DFT results

DFT (r2SCAN) predicts that Ti2Ni5Pd [C222] has a mean Ni–neighbor distance (12 nearest neighbors) of 2.572 angstrom.